Calculated properties

When Bi3GaSe6 (P2_1/m) is calculated with DFT-r2SCAN, the total spin moment is 0.00 μB per formula unit.

We ran DFT-r2SCAN on CsRbCr2Cl6 (P2_1) and found that its total spin moment is 0.00 μB per formula unit.

When SrAu3Ni2 (P6/mmm) is calculated with AM05, the total spin moment is 0.18 μB per formula unit.

We ran r2SCAN+rVV10 on LiBeSb (F-43m) and found that its total spin moment is 0.00 μB per formula unit.